We ran DFT (r2SCAN) on C5 Nb5 Sc1 (C2/m) and found that its free-carrier plasma energy without interband screening is 3.20 eV, its lowest principal unscreened plasma frequency is 3.04 eV, its energy of the lowest-lying plasmon is 22.25 eV, its solar absorptance at zero transmittance is 47 %, its VLT (10 nm film) is 23 % and its width of the hyperbolic region is 0.00 eV. We ran DFT (r2SCAN) on Co1 Ni2 Se4 (Imma) and found that its free-carrier plasma energy without interband screening is 3.04 eV, its lowest principal unscreened plasma frequency is 2.98 eV, its energy of the lowest-lying plasmon is 20.84 eV, its localized surface plasmon resonance quality factor −ε1/ε2 at 633 nm is 0.02, its solar absorptance at zero transmittance is 44 % and its VLT (10 nm film) is 26 %. When Ac2 Au4 Si3 Zn1 (P-4m2) is calculated with DFT (r2SCAN), the free-carrier plasma energy without interband screening is 4.58 eV, the lowest principal unscreened plasma frequency is 3.76 eV, the energy of the lowest-lying plasmon is 13.40 eV, the solar absorptance at zero transmittance is 43 %, the VLT (10 nm film) is 28 % and the width of the hyperbolic region is 0.00 eV. We ran DFT (r2SCAN) on Ni1 Rh2 W1 (I4/mmm) and found that its free-carrier plasma energy without interband screening is 5.02 eV, its lowest principal unscreened plasma frequency is 4.78 eV, its solar absorptance at zero transmittance is 36 %, its VLT (10 nm film) is 12 %, its width of the hyperbolic region is 0.00 eV and its average interband dielectric loss factor ε″ over the 800–2500 nm band is 44. We ran DFT (r2SCAN) on Ge1 Ir1 V1 (P-6m2) and found that its free-carrier plasma energy without interband screening is 4.16 eV, its lowest principal unscreened plasma frequency is 3.01 eV, its energy of the lowest-lying plasmon is 20.65 eV, its solar absorptance at zero transmittance is 45 %, its VLT (10 nm film) is 19 % and its width of the hyperbolic region is 0.00 eV. We ran r2SCAN+rVV10 on Ag2 Ga1 Ge1 Se4 (I-4) and found that its free-carrier plasma energy without interband screening is 1.84 eV, its lowest principal unscreened plasma frequency is 1.32 eV, its energy of the lowest-lying plasmon is 0.65 eV, its interband transition threshold is 1.21 eV, its photon-energy span of the clear window above the plasmon is 0.56 eV and its solar absorptance at zero transmittance is 72 %. We ran r2SCAN+rVV10 on Ca1 Co1 (R-3m) and found that its free-carrier plasma energy without interband screening is 2.85 eV, its lowest principal unscreened plasma frequency is 0.48 eV, its energy of the lowest-lying plasmon is 10.31 eV, its solar absorptance at zero transmittance is 45 %, its VLT (10 nm film) is 35 % and its width of the hyperbolic region is 0.23 eV. When Cu9 Mg2 Yb1 (P63/mmc) is calculated with DFT (r2SCAN), the free-carrier plasma energy without interband screening is 4.69 eV, the lowest principal unscreened plasma frequency is 3.77 eV, the energy of the lowest-lying plasmon is 9.47 eV, the localized surface plasmon resonance quality factor −ε1/ε2 at 633 nm is 1.7, the solar absorptance at zero transmittance is 21 % and the VLT (10 nm film) is 38 %. When Ga3 Pt2 Ru1 Sc3 (P-62m) is calculated with DFT (r2SCAN), the free-carrier plasma energy without interband screening is 3.24 eV, the lowest principal unscreened plasma frequency is 2.65 eV, the energy of the lowest-lying plasmon is 14.51 eV, the solar absorptance at zero transmittance is 47 %, the VLT (10 nm film) is 30 % and the width of the hyperbolic region is 0.00 eV. We ran DFT (r2SCAN) on Rh6CuIn5 (Cmmm) and found that its free-carrier plasma energy without interband screening is 4.12 eV, its energy of the lowest-lying plasmon is 12.66 eV, its localized surface plasmon resonance quality factor −ε1/ε2 at 633 nm is 0.03, its solar absorptance at zero transmittance is 45 %, its VLT (10 nm film) is 25 % and its width of the hyperbolic region is 0.00 eV. When Mg4 Pd1 Sn2 (Cmmm) is calculated with DFT (r2SCAN), the free-carrier plasma energy without interband screening is 5.48 eV, the lowest principal unscreened plasma frequency is 4.87 eV, the energy of the lowest-lying plasmon is 12.87 eV, the localized surface plasmon resonance quality factor −ε1/ε2 at 633 nm is 0.17, the solar absorptance at zero transmittance is 35 % and the VLT (10 nm film) is 24 %. We ran DFT (r2SCAN) on Ba3Mg (P4/mmm) and found that its free-carrier plasma energy without interband screening is 2.59 eV, its lowest principal unscreened plasma frequency is 2.11 eV, its energy of the lowest-lying plasmon is 7.04 eV, its localized surface plasmon resonance quality factor −ε1/ε2 at 633 nm is 0.59, its solar absorptance at zero transmittance is 46 % and its VLT (10 nm film) is 50 %. We ran DFT (r2SCAN) on Ag1 Au5 Ge1 (P4/mmm) and found that its free-carrier plasma energy without interband screening is 7.50 eV, its lowest principal unscreened plasma frequency is 7.34 eV, its localized surface plasmon resonance quality factor −ε1/ε2 at 633 nm is 1.3, its solar absorptance at zero transmittance is 25 %, its VLT (10 nm film) is 35 % and its width of the hyperbolic region is 0.00 eV. We ran DFT (r2SCAN) on Ag9Au2Sn (P4/mmm) and found that its free-carrier plasma energy without interband screening is 7.16 eV, its lowest principal unscreened plasma frequency is 6.77 eV, its localized surface plasmon resonance quality factor −ε1/ε2 at 633 nm is 2.5, its solar absorptance at zero transmittance is 16 %, its VLT (10 nm film) is 40 % and its width of the hyperbolic region is 0.00 eV. We ran DFT (r2SCAN) on Au2 Ga5 Mg5 (C2/m) and found that its free-carrier plasma energy without interband screening is 6.16 eV, its lowest principal unscreened plasma frequency is 5.33 eV, its energy of the lowest-lying plasmon is 12.52 eV, its localized surface plasmon resonance quality factor −ε1/ε2 at 633 nm is 0.51, its solar absorptance at zero transmittance is 26 % and its VLT (10 nm film) is 16 %. We ran DFT (r2SCAN) on Ag1 Ba3 Bi2 O9 (P-3m1) and found that its free-carrier plasma energy without interband screening is 2.52 eV, its lowest principal unscreened plasma frequency is 1.99 eV, its solar absorptance at zero transmittance is 64 %, its VLT (10 nm film) is 61 %, its width of the hyperbolic region is 0.26 eV and its average interband dielectric loss factor ε″ over the 800–2500 nm band is 10. We ran DFT (r2SCAN) on LuSi (Cmcm) and found that its free-carrier plasma energy without interband screening is 4.25 eV, its lowest principal unscreened plasma frequency is 2.46 eV, its energy of the lowest-lying plasmon is 16.05 eV, its solar absorptance at zero transmittance is 51 %, its VLT (10 nm film) is 30 % and its width of the hyperbolic region is 0.52 eV. When Ni3 Pt4 Sb1 (I4/mmm) is calculated with DFT (r2SCAN), the free-carrier plasma energy without interband screening is 4.51 eV, the lowest principal unscreened plasma frequency is 4.32 eV, the localized surface plasmon resonance quality factor −ε1/ε2 at 633 nm is 0.21, the solar absorptance at zero transmittance is 36 %, the VLT (10 nm film) is 18 % and the width of the hyperbolic region is 0.00 eV. We ran DFT (r2SCAN) on Ti2Ir3In (P4/mmm) and found that its free-carrier plasma energy without interband screening is 4.21 eV, its lowest principal unscreened plasma frequency is 4.04 eV, its energy of the lowest-lying plasmon is 12.34 eV, its solar absorptance at zero transmittance is 43 %, its VLT (10 nm film) is 17 % and its width of the hyperbolic region is 0.00 eV. We ran DFT (r2SCAN) on Al1 Fe2 Nb1 (P4/mmm) and found that its free-carrier plasma energy without interband screening is 2.86 eV, its lowest principal unscreened plasma frequency is 2.72 eV, its energy of the lowest-lying plasmon is 19.56 eV, its solar absorptance at zero transmittance is 42 %, its VLT (10 nm film) is 16 % and its width of the hyperbolic region is 0.00 eV. When Ba1 La4 Sb5 (Immm) is calculated with r2SCAN+rVV10, the free-carrier plasma energy without interband screening is 2.27 eV, the lowest principal unscreened plasma frequency is 2.02 eV, the energy of the lowest-lying plasmon is 12.84 eV, the solar absorptance at zero transmittance is 65 %, the VLT (10 nm film) is 51 % and the width of the hyperbolic region is 0.00 eV. We ran DFT (r2SCAN) on As2 Ca1 Cr2 (I4/mmm) and found that its free-carrier plasma energy without interband screening is 3.30 eV, its lowest principal unscreened plasma frequency is 2.37 eV, its energy of the lowest-lying plasmon is 16.69 eV, its solar absorptance at zero transmittance is 57 %, its VLT (10 nm film) is 43 % and its width of the hyperbolic region is 0.00 eV. We ran DFT (r2SCAN) on Ge1 Mg2 Pt2 (C2/c) and found that its free-carrier plasma energy without interband screening is 4.65 eV, its lowest principal unscreened plasma frequency is 3.48 eV, its energy of the lowest-lying plasmon is 17.01 eV, its localized surface plasmon resonance quality factor −ε1/ε2 at 633 nm is 0.16, its solar absorptance at zero transmittance is 44 % and its VLT (10 nm film) is 30 %. We ran DFT (r2SCAN) on YIrB4 (Cmmm) and found that its free-carrier plasma energy without interband screening is 3.96 eV, its lowest principal unscreened plasma frequency is 3.24 eV, its energy of the lowest-lying plasmon is 20.48 eV, its solar absorptance at zero transmittance is 56 %, its VLT (10 nm film) is 42 % and its width of the hyperbolic region is 0.27 eV.